Computed values

calcium ruthenium silicide Ca₄RuSi [Cm, No. 8] / DFT (r2SCAN) / conventional cell volume (Z = 2): 367.6 Å³